Simulation summary

Boltzmann equation in PET-OMAD (on a structure that the potential relaxed and DFT didn't) predicts that Bi<sub>2</sub>Te<sub>2</sub>S in C2/m (temperature: 300) has a MLIP-BTE mean free path Λ<sub>50</sub> at 50% thermal conductivity accumulation at 300 K of 16.0 nm. Boltzmann equation in PET-OMAD (on a structure that the potential relaxed and DFT didn't) gives ordered Ba<sub>0.5</sub>Sr<sub>0.5</sub>Mg<sub>2</sub>N<sub>2</sub> in P-3m1 (temperature: 300) a MLIP-BTE mean free path Λ<sub>50</sub> at 50% thermal conductivity accumulation at 300 K of 11.0 nm. Boltzmann equation in PET-MAD (on a structure that the potential relaxed and DFT didn't) gives HgGeTeO<sub>6</sub> in P312 (temperature: 300) a MLIP-BTE mean free path Λ<sub>50</sub> at 50% thermal conductivity accumulation at 300 K of 8.6 nm. Boltzmann equation in PET-OMat (on a structure that the potential relaxed and DFT didn't) gives La2CeO4F2 in I4/mmm (temperature: 300) a MLIP-BTE mean free path Λ<sub>50</sub> at 50% thermal conductivity accumulation at 300 K of 8.3 nm.